DFT results

- Ba<sub>2</sub>PtPo<sub>6</sub> (space group Fm-3m): r²SCAN+rVV10 volume of the unit cell 1248 Å³, number of formula units Z 4
- CdHgZn<sub>6</sub>Se<sub>8</sub> (space group Cm): DFT (r2SCAN) volume of the unit cell 776.8 Å³, number of formula units Z 2
- Hf<sub>2</sub>Zr<sub>2</sub>CN<sub>3</sub> (space group Pmmm): PET-MAD-S 1.6 (machine-learned potential) volume of the unit cell 97.03 Å³, number of formula units Z 1, volume per atom 12.13 Å³
- Cd<sub>4</sub>MgSeTe<sub>4</sub> (space group R3m): PET-OMat-S (machine-learned potential) volume of the unit cell (hexagonal axes) 1039 Å³, number of formula units Z 3
- AlB2-type VB<sub>2</sub> (space group P6/mmm): DFT (r2SCAN) volume of the unit cell (3 atoms) 23.26 Å³
- Li<sub>2</sub>AgPb (space group F-43m): DFT (PBEsol) volume of the unit cell 293.0 Å³, number of atoms in the cell 16
- Bi<sub>2</sub>O<sub>2</sub>Se (space group I4/mmm): SevenNet-0 (machine-learned potential) volume of the unit cell 190.8 Å³, number of atoms in the cell 10
- HfZr3Pt2 (space group P4mm): DFT-LDA volume of the unit cell 112.7 Å³, number of formula units Z 1, volume per atom 18.78 Å³
- Na<sub>2</sub>TlInSe<sub>4</sub> (space group I-4): r²SCAN+rVV10 volume of the unit cell (16 atoms) 481.1 Å³
- La<sub>4</sub>Hf<sub>2</sub>TiO<sub>12</sub> (space group R-3): DFT (PBEsol) volume of the unit cell (hexagonal axes) 732.8 Å³, number of formula units Z 3
- MgZr<sub>4</sub>Co<sub>2</sub>In<sub>4</sub> (space group P2/m): DFT (r2SCAN) volume of the unit cell 223.7 Å³, number of formula units Z 1
- ScLuH₂ClI₃ (space group #156): MACE-MPA-0+D3(BJ) (machine-learned potential) volume of the unit cell 354.9 Å³, number of formula units Z 2